Calculated properties

PBEsol run on LaMnO3 (P4/mbm, tetragonal) finished: magnetic moment per atom = 0.71 μB per atom
SCAN run on Ni3Rh (Pm-3m) finished: magnetic moment per atom = 0.88 μB per atom
r²SCAN+U run on RbTlNpBr6 (P-31c, trigonal) finished: magnetic moment per atom = 0.33 μB per atom
r²SCAN+U run on Ca2NiRhO6 (C2/m) finished: magnetic moment per atom = 0.00 μB per atom